First-principles data

## Cu$_{2}$PS$_{3}$ (C2/m)
r²SCAN results
net moment: 0.00 μB/formula unit

## (NH$_{4}$)$_{2}$C$_{4}$O$_{6}$N$_{8}$·2H$_{2}$O (P$\bar{1}$)
r2SCAN+rVV10 results
net moment: 0.00 μB/formula unit

## FeReF$_{7}$ (P$\bar{1}$)
HSE06+D3 results
net moment: 0.00 μB/formula unit

## In3Se4 (P-3m1)
r2SCAN+rVV10 results
net moment: 0.00 μB/formula unit

## Cs$_{2}$TeSe$_{2}$ (Cmc2$_{1}$)
r2SCAN+rVV10 results
net moment: 0.00 μB/formula unit

## CoInGa$_{2}$(BO$_{3}$)$_{4}$ (R$\bar{3}$)
r²SCAN results
net moment: 0.00 μB/formula unit

## Ba2GeP4 (I-42d)
r²SCAN results
net moment: 0.00 μB/formula unit

## Mn3Pd5 (Cmmm)
r²SCAN results
net moment: 4.26 μB/formula unit

## Cr$_{2}$As (P4/nmm)
MS0 results
remark: doubtful; other calculations of this phase find no net moment
net moment: 0.58 μB/formula unit

## Na$_{2}$CuO$_{2}$ (Immm)
r2SCAN+U results
net moment: 0.00 μB/formula unit

## TiWCN (P3m1)
GGA-PBE results
remark: another spin order may be lower
net moment: 0.84 μB/formula unit

## Y$_{2}$MnFe$_{3}$Ge$_{4}$ (C222)
r²SCAN results
remark: another spin order may be lower
net moment: 10.02 μB/formula unit

## RbMnF$_{5}$ (Pmc2$_{1}$)
r²SCAN results
remark: another spin order may be lower
net moment: 3.00 μB/formula unit

## RbMnTiSe$_{3}$ (P2$_{1}$/m)
r2SCAN+rVV10 results
net moment: 0.00 μB/formula unit

## HfTi2N4 (C2/c)
r²SCAN results
net moment: 0.00 μB/formula unit

## Be2GeON2 (P3m1)
r²SCAN results
net moment: 0.00 μB/formula unit

## BaSrAg4Se4 (P4/mmm)
HSEsol results
net moment: 0.00 μB/formula unit

## Hf$_{3}$C$_{2}$O (C2/m)
r²SCAN results
net moment: 0.00 μB/formula unit

## Cu$_{2}$HfF$_{8}$ (I422)
r2SCAN+U results
net moment: 0.00 μB/formula unit

## Li$_{2}$CrO$_{3}$ (P2/c)
r2SCAN+U results
net moment: 0.00 μB/formula unit

## CeNiB$_{4}$ (I4/mmm)
r²SCAN results
net moment: 0.00 μB/formula unit

## Ba$_{2}$Ti$_{6}$O$_{13}$ (C2/m)
r2SCAN+U results
net moment: 0.00 μB/formula unit

## Rb2RhCl6 (No. 225)
r2SCAN+rVV10 results
net moment: 1.00 μB/formula unit

## CoI$_{2}$O$_{9}$ (P$\bar{3}$c1)
r2SCAN+U results
net moment: 0.00 μB/formula unit

## CaMg$_{6}$VO$_{8}$ (P4/mmm)
r2SCAN+U results
net moment: 0.00 μB/formula unit

## manganese(II) sulfide (R$\bar{3}$m)
vdW-DF-cx results
net moment: 0.00 μB/formula unit

## Ca$_{2}$ZrMnO$_{6}$ (Fm$\bar{3}$m)
vdW-DF results
remark: not the ground state
net moment: 3.0 μB/formula unit

## FeGeSi (Ima2)
GGA-PBEsol results
remark: another spin order may be lower
net moment: 1.08 μB/formula unit

## MnFeAs (P$\bar{6}$2m)
HISS results
remark: other calculations of this phase find no net moment
net moment: 5.90 μB/formula unit

## CaNb15C8 (Cm)
r²SCAN results
net moment: 0.00 μB/formula unit

## Y$_{2}$GeI$_{2}$ (R$\bar{3}$m)
HSE06+D3 results
net moment: 0.00 μB/formula unit

## CdTiTeO$_{6}$ (P312)
r2SCAN+rVV10 results
net moment: 0.00 μB/formula unit